DFT results

| crystal | space group | theory | result |
|---|---|---|---|
| Mo$_4$S$_3$Te$_5$ | Cm, no. 8 | r2SCAN+rVV10 | cell volume 554.0 Å³; number of atoms in the cell 24 |
| V$_2$ZrTa$_3$Hf$_3$ | R3, no. 146 | PET-OMat-S (machine-learned potential) | unit cell volume (hexagonal axes) 515.9 Å³; number of atoms in the cell 27 |
| ZnLa$_2$BaTe$_5$ | I4/mcm, no. 140 | r2SCAN+rVV10 | unit cell volume (36 atoms) 1184 Å³ |
| SiSe | P-1, no. 2 | r2SCAN+D3(BJ) | cell volume V 104.6 Å³; number of atoms in the cell 4 |
| SnSiO4 | P21/c | r²SCAN | unit-cell volume (12 atoms) 117.1 Å³ |
| Cu$_2$Ir$_3$ | R-3m, no. 166 | CHGNet 0.3.0 (machine-learned potential) | unit cell volume (hexagonal axes) 206.3 Å³; number of formula units Z 3 |
| AlGa$_2$YN$_4$ | Pm, no. 6 | PET-OMat-S (machine-learned potential) | unit cell volume (Z = 1) 103.9 Å³ |
| NiRu$_2$ | P-3m1, no. 164 | TM | volume of the conventional unit cell 38.18 Å³; number of atoms in the cell 3 |
| Al$_3$GaN$_4$ | P3m1, no. 156 | PET-OMat-S+D3(BJ) (machine-learned potential) | cell volume V 85.43 Å³; number of formula units Z 1 |
| γ-CuI | F-43m | PET-OMAD-S (machine-learned potential) | unit-cell volume 211.3 Å³; number of atoms in the cell 8; volume per atom 26.42 Å³ |
| RhLaSiP | P4/nmm, no. 129 | PET-OMat-S (machine-learned potential) | cell volume (8 atoms) 160.3 Å³ |
| Al$_4$NiAg$_3$ | P4/mmm, no. 123 | r²SCAN | cell volume (8 atoms) 121.1 Å³ |
| Co$_2$BaGeO$_6$ | C2/c, no. 15 | r2SCAN+U | conventional cell volume (Z = 4) 519.6 Å³ |
| CdS | P3$_2$21, no. 154 | SCAN+rVV10 | unit cell volume 128.4 Å³; number of formula units Z 3 |
| TiSc$_2$MgN$_4$ | P4/mmm, no. 123 | r²SCAN | volume of the unit cell 85.04 Å³; number of atoms in the cell 8 |
| Pb$_4$As$_2$ClBr | P2/m, no. 10 | GGA-PBEsol | cell volume V 232.1 Å³; number of formula units Z 1 |